Computed values

Calculations on perovskite LaWN$_{3}$ (evaluated at temperature T = 600 K) with r²SCAN yield a median free path (heat carriers) of 5.3 nm, a median speed (heat carriers) of 3.1 km/s and a median lifetime (heat carriers) of 2.6 ps.